First-principles data

Y3Fe7Os2 (space group R-3m) / DFT-r2SCAN / magnetic moment per atom 0.00 Bohr magnetons per atom